First-principles data

crystal	symmetry	system	functional	remark	result	experiment
Hf3TiSb2P2	P3m1	-	DFT (r2SCAN)	-	occupation n_5d per Hf atom 3.2; normalized first moment of the occupied Hf 5d projected density of states about EF -3.13 eV; occupation n_3d per Ti atom 3.0; normalized first moment of the occupied Ti 3d projected density of states about EF -2.20 eV; occupation n_5s per Sb atom 1.5; normalized first moment of the occupied Sb 5s projected density of states about EF -9.90 eV	-
Be3N2	P63/mmc	(10-10) surface, ending in Be2N over Be2N2	DFT (r2SCAN)	-	unoccupied surface-state position below the conduction band edge 0.22 eV; mean of the two principal surface stresses (tension positive) 2.4 N/m	-
cubic boron antimonide (311) surface	-	-	DFT (r2SCAN)	may be polar	E_surf 1.27 J/m²	-
C13H9NO4	P-1, #2	-	r2SCAN+rVV10	-	elastic modulus c24 0.5 GPa; elastic modulus c25 -1.3 GPa; elastic modulus c26 -1.4 GPa; elastic modulus c34 -0.7 GPa; elastic modulus c35 3.9 GPa; elastic modulus c36 4.0 GPa	-
In5Ag4Sr2	Immm, #71	-	DFT (r2SCAN)	-	first-neighbor distance r(Ag–In) 2.79 Å; first-neighbor distance r(Sr–Ag) 3.16 Å	-
In8Mg3Ba3	Immm, #71	-	DFT (r2SCAN)	-	maximum ρλ over the transport axes 46.5 ×10⁻¹⁶ Ω m²	-
rutile tin dioxide	P42/mnm, #136	Sn-site Cu (Cu_Sn), at the allowed chemical potentials that minimize its formation energy	r2SCAN with HSE06 band edges	-	formation energy at the VBM for charge state -1 4.27 eV; formation energy at the VBM for charge state -2 7.23 eV	-
Al12Zn4Ca14O35	F23, #196	-	DFT (r2SCAN)	-	bulk modulus B 120 GPa	-
amorphous Si68Ca32 oxynitride with 23% N	-	-	r2SCAN+rVV10	a learned potential made the glass	cv (harmonic, 500 K) 0.919 J/(g K); cv (harmonic, 600 K) 0.971 J/(g K)	-
W2V2TaSi10	I4/mmm, #139	-	DFT (r2SCAN)	-	ħω_p 3.47 eV; vF,rms 4.97 ×10⁵ m/s; ρ·λ 21.3 ×10⁻¹⁶ Ω m²; plasma frequency along the direction where it is lowest 1.77 eV; maximum Drude plasma frequency 4.07 eV; product of resistivity and electron mean free path along the most favourable axis 15.9 ×10⁻¹⁶ Ω m²	-
AuPdNi	P4/nmm, #129	-	r2SCAN+SOC	-	orbital contribution to the Ni magnetic moment with spins oriented along the c axis 0.053 Bohr magnetons; nickel orbital moment m_orb for S ∥ a 0.057 Bohr magnetons	-
SnSiO3	R-3, #148	-	r2SCAN+rVV10	-	depth of the monolayer conduction band minimum below the vacuum level 1.90 eV; monolayer thickness between outermost atomic centers 4.38 Å; single-layer strain on separation from the parent crystal 0.0 %; bulk interlayer spacing 6.99 Å; shortest interlayer contact 3.76 Å	-
YTa3N6	P21/m	N vacancy, site 2e at 0.47 0.25 0.1	hybrid DFT (HSE06)	further charges may be stable	(2+/3+) defect level above the top of the valence band 1.29 eV; (2+/3+) defect level below the bottom of the conduction band 0.00 eV; (1+/2+) defect level above the top of the valence band 1.29 eV; (1+/2+) defect level below the bottom of the conduction band 0.00 eV; (0/1+) defect level above the top of the valence band 1.29 eV; (0/1+) defect level below the bottom of the conduction band 0.00 eV	-
HgZn2S3	R3m	-	MS0	-	volume per atom 21.7 Å³/atom	-
HfCu2Cs2Te4	C222, #21	-	r2SCAN+rVV10	-	conduction-band effective mass along a 0.39 m0; electron effective mass along the c axis 0.49 m0; me* along b 1.0 m0	-
Fm-3m CoSi2(111) on top of I41/a CaMoO4(112)	-	-	r2SCAN+rVV10 with HSE06 band edges	this method failed a lab check: a barrier's change between two metals on one substrate	n-type Schottky barrier height 0.54 eV; p-type Schottky barrier height 4.28 eV	-
TlPt2S3	P-3m1	at 300 K	DFT (r2SCAN)	-	median group velocity of heat-carrying phonons along the direction of lowest thermal conductivity 0.73 km s⁻¹; median relaxation time τ of the heat carriers in the most thermally resistive direction 22 ps	-
triniobium octabromide	R-3m, #166	-	rev-vdW-DF2	-	net magnetization 0.00 μ_B/atom	-
Y6AgTe5	C2/m	-	r2SCAN+rVV10	-	principal component of the electric field gradient at the silver site -1.86 ×10²¹ V/m²; asymmetry parameter η of the Ag EFG tensor 0.69	-
AuRhNiZr	Pmmm, #47	-	DFT (r2SCAN)	-	density of states at the Fermi energy 0.15 per eV per atom	-
Ga2RuLa6	P-62m, #189	-	DFT (r2SCAN)	-	first-neighbor distance r(La–Ru) 3.01 Å; first-neighbor distance r(La–Ga) 3.16 Å	-
Al7InP2As6	Pm, #6	-	SCAN0	-	calculated E_gap 2.97 eV	-
Ga5MgSc4	P4/mmm, #123	neutral Ga vacancy defect (Vac_Ga), Wyckoff site 2h, x = 0.5, y = 0.5, z = 0.1, gallium-rich growth	DFT (r2SCAN)	-	unrelaxed formation energy E_f 1.05 eV	-
CuYCaSi	F-43m, #216	-	HSEsol	without LO-TO splitting	maximum zone-center phonon frequency (no LO-TO splitting) 257 cm⁻¹	-
gallium phosphide	-	pair made of a P vacancy defect and Ga-site Cd (Vac_P–Cd_Ga)	DFT (r2SCAN)	-	metastable (1+/2+) defect level above the top of the valence band 0.16 eV; metastable (0/1+) defect level above the top of the valence band -0.20 eV	-
CrCs2Br6	Fm-3m, #225	-	r2SCAN+U+rVV10	-	principal component of the electric field gradient at the cesium site -0.01 ×10²¹ V/m²; principal component of the electric field gradient at the chromium site 0.00 ×10²¹ V/m²; principal component of the electric field gradient at the bromine site 14.7 ×10²¹ V/m²; asymmetry parameter η of the Br EFG tensor 0.01; abs(CQ) for Br 109 MHz; highest-frequency Br NQR line 54.7 MHz	-
Nd(NO3)3·6H2O	P-1, #2	-	hybrid DFT (HSE06)	4f levels left out	calculated minimum direct band gap 5.37 eV	-
AlSiCN	P3m1	-	DFT (r2SCAN)	signs depend on the cell's orientation	electro-optic coefficient r33 -1.39 pm/V; electro-optic coefficient r22 0.50 pm/V; electro-optic coefficient r13 0.31 pm/V; electro-optic coefficient r51 0.13 pm/V	-
CuRu3O12	R3c	-	hybrid DFT (HSE06)	-	max abs(m) in Cu atomic spheres 0.54 Bohr magnetons; max abs(m) in Ru atomic spheres 0.22 Bohr magnetons; max abs(m) in O atomic spheres 0.11 Bohr magnetons	-
W3CsBr3Cl4	P-31c, #163	-	r2SCAN+U+rVV10	-	energy above the convex hull 239 meV atom⁻¹; mass density 5.51 g/cm³	-
C4H14Cl4HgN2	P21/c, #14	-	r2SCAN+rVV10	-	occupation n_2p per N atom 3.9; nitrogen 2p band centre (filled states only, valence band top at zero) -7.85 eV; occupation n_1s per H atom 0.6; hydrogen 1s band centre (filled states only, valence band top at zero) -5.92 eV; occupation n_5d per Hg atom 10; mercury 5d band centre (filled states only, valence band top at zero) -5.41 eV	-
sodium monouranate	Pbam, #55	-	DFT (r2SCAN)	-	energy above the convex hull 0.0 meV atom⁻¹; crystal binding energy relative to isolated atoms 5.53 eV per atom; mass density 5.97 g/cm³; E_form (SOC) -2.847 eV per atom	formation enthalpy -1892.4 kJ/mol (α, 298.15 K, solution calorimetry); Na2UO4 (orthorhombic, Fmmm): density 5.51 g/cm³